* monoclinic La6PSe5 in C2/m, #12: r2SCAN+rVV10 plasma frequency 4.00 eV, rms Fermi velocity 5.93 ×10⁵ m/s, resistivity times mean free path 18.9 ×10⁻¹⁶ Ω m², lowest plasma frequency 3.72 eV, highest plasma frequency 4.23 eV, resistivity times mean free path along best axis 17.4 ×10⁻¹⁶ Ω m²
* tetragonal AgRu4Zr5 in P4/mmm, #123: r²SCAN plasma frequency 3.83 eV, rms Fermi velocity 4.98 ×10⁵ m/s, resistivity times mean free path 18.2 ×10⁻¹⁶ Ω m², lowest plasma frequency 2.41 eV, highest plasma frequency 4.36 eV, resistivity times mean free path along best axis 13.9 ×10⁻¹⁶ Ω m²
* Pt7InP2 in I4/mmm: r²SCAN plasma frequency 4.21 eV, rms Fermi velocity 6.70 ×10⁵ m/s, resistivity times mean free path 21.1 ×10⁻¹⁶ Ω m², lowest plasma frequency 4.10 eV, highest plasma frequency 4.26 eV, resistivity times mean free path along best axis 20.7 ×10⁻¹⁶ Ω m²
* monoclinic Ag5YbBa2S6 in C2/m, #12: r²SCAN plasma frequency 0.72 eV, rms Fermi velocity 0.99 ×10⁵ m/s, resistivity times mean free path 119 ×10⁻¹⁶ Ω m², lowest plasma frequency 0.55 eV, highest plasma frequency 0.96 eV, resistivity times mean free path along best axis 65.1 ×10⁻¹⁶ Ω m²
* tetragonal RhMn4V5 in P4/mmm, #123: r²SCAN plasma frequency 3.91 eV, rms Fermi velocity 3.67 ×10⁵ m/s, resistivity times mean free path 14.1 ×10⁻¹⁶ Ω m², lowest plasma frequency 3.78 eV, highest plasma frequency 4.16 eV, resistivity times mean free path along best axis 13.9 ×10⁻¹⁶ Ω m²
* tetragonal Nb4TaSi3 in I4/mcm, #140: r²SCAN plasma frequency 2.76 eV, rms Fermi velocity 3.24 ×10⁵ m/s, resistivity times mean free path 23.1 ×10⁻¹⁶ Ω m², lowest plasma frequency 2.59 eV, highest plasma frequency 2.84 eV, resistivity times mean free path along best axis 20.9 ×10⁻¹⁶ Ω m²
* NpB2C in R-3m: r²SCAN plasma frequency 1.63 eV, rms Fermi velocity 1.90 ×10⁵ m/s, resistivity times mean free path 38.6 ×10⁻¹⁶ Ω m², lowest plasma frequency 1.14 eV, highest plasma frequency 1.83 eV, resistivity times mean free path along best axis 32.2 ×10⁻¹⁶ Ω m²
* monoclinic Al4Pd2Y3 in C2/m, #12: r²SCAN plasma frequency 2.77 eV, rms Fermi velocity 4.07 ×10⁵ m/s, resistivity times mean free path 28.4 ×10⁻¹⁶ Ω m², lowest plasma frequency 2.14 eV, highest plasma frequency 3.61 eV, resistivity times mean free path along best axis 18.6 ×10⁻¹⁶ Ω m²